Computed values

With rVV10, we obtain for BiInS6Sb2 (Cm) a volume of the unit cell of 505.1 Å³ and a number of atoms in the cell of 20.